- BaLa$_2$Ir (R$\bar{3}$m, rhombohedral): r2SCAN convex hull distance ΔE$_{hull}$ 28 meV per atom, crystal binding energy relative to isolated atoms 4.74 eV atom⁻¹, Fermi-level density of states 0.72 per eV per atom, band value of the electronic specific heat coefficient 6.76 mJ/(mol K²), calculated density 6.08 g/cm^3, formation energy per atom including spin-orbit coupling -0.463 eV atom⁻¹
- Ca$_2$TaTiO$_6$ (R3, rhombohedral): PBEsol+DMFT Sommerfeld parameter γ 12.59 mJ/(mol K²)